Computed values

Cd2Cs2F4BrCl [I4mm]; DFT-r2SCAN; cell volume per atom 25.9 Å³ per atom
ZrO6S [Pnma]; DFT-r2SCAN (remark: has imaginary modes; without LO-TO splitting); highest optical phonon frequency at Γ 1279 cm^-1
CaGa2Bi2O7 [R32]; DFT-HSE06; calculated lowest direct bandgap 4.541 eV
NaPt4Cd8 [I4/mmm]; DFT-r2SCAN; magnetic moment 0.00 μB/atom
Cu2UO10P2 [C2/m]; DFT-r2SCAN; distance to the convex hull 0.0 meV per atom; E_coh 5.46 eV atom⁻¹; crystal density 4.97 g/cm³; formation energy with SOC -2.241 eV atom⁻¹
CuTi4O2 [Cmcm]; phonons alone in r2SCAN, at 300 K; conduction-electron mean free path at room temperature calculated with r2SCAN plus any correction for spin-orbit interaction 2.3 nm; intrinsic (phonon-limited) resistivity ρ at room temperature 74.05 μΩ·cm
Mn2VGa [Fm-3m]; DFT-r2SCAN; ΔHf -0.31 eV atom⁻¹
Fe0.75Cd0.25Pt [P4/mmm], statistically disordered mixed crystal; DFT-r2SCAN; average sphere-integrated spin moment magnitude per Fe atom 3.32 Bohr magnetons; average sphere-integrated spin moment magnitude per Pt atom 0.34 Bohr magnetons
NiV4 [C2/m], (001) plane strained biaxially by +3%, remaining dimensions unchanged; PET-OMat-S (machine-learned potential); E_strain 27.57 meV per atom; avg. in-plane stress (+ = tension) 10.90 GPa
Cd2ZnO3 [Imm2]; DFT-HSE06; calculated minimum direct band gap 1.27 eV; calculated Eg (with SOC) 1.27 eV; crystal density 6.37 g/cm³; energy relative to competing phases 40 meV per atom
P42/mnm MgTa2O6(100) on P4/nmm LaSF(001); r2SCAN+rVV10 with HSE06 band edges; valence band lineup (MgTa2O6 measured from LaSF) -1.28 eV; conduction band lineup (MgTa2O6 measured from LaSF) 0.81 eV
Na3La2B3O9 [Amm2]; DFT-r2SCAN; αe 3.22; e⁻ polaron binding energy 179 meV; polaron mass for electrons 1.2 m0; average LO phonon energy 53 meV
Sc3Cu2AgSe6 [C2/m], (001) surface; DFT-r2SCAN; surface ionization potential 4.59 eV
CsKO [R3m]; DFT-HSE06; calculated lowest direct bandgap 2.311 eV
RhPd2In4 [I4/mmm]; DFT-r2SCAN; density of electronic states at εF 0.51 per eV per atom
Y2NbO5 [C2/m]; DFT-r2SCAN; ΔHf -3.52 eV atom⁻¹
FeSiP3O11 [R-3c], for T = 600 K; r2SCAN+U; frequency at 50% cumulative lattice thermal conductivity 63 cm^-1; frequency at 90% cumulative lattice thermal conductivity 268 cm^-1
Rh6Mg5P [Immm]; DFT-r2SCAN; shear elastic modulus 74.4 GPa; Young's modulus 190 GPa; lateral contraction ratio ν 0.27; crystal density 7.52 g/cm³; hydrostatic bulk modulus 140 GPa; universal elastic anisotropy index 0.05
Cr3GaMn2Se8 [R-3m]; DFT-r2SCAN; averaged Mn self-IFC 103 N/m; averaged Ga self-IFC 90 N/m; averaged Cr self-IFC 165 N/m; averaged Se self-IFC 126 N/m
orthorhombic lithium iron(II) chloride [Imma]; DFT-HSE06; calculated band gap 3.98 eV
ordered AlP0.8As0.2 [Imm2], at p = 4 GPa; DFT-PBEsol; cell volume per atom 20.0 Å³ per atom
Zn2Pt2Zr [I4/mmm]; DFT-r2SCAN; CIE L* 77; a* coordinate in CIELAB color space -2; b* value 6; chroma in the CIE L*a*b* colour space 6
Be4WN4 [P3m1], gap: HSE06, wavelength: 589, thickness: 500; DFT-r2SCAN; calculated Kane energy at the minimum direct band gap 0.01 eV
BiAgK2Cl6 [Fm-3m]; r2SCAN+rVV10; cell volume per atom 30.0 Å³ per atom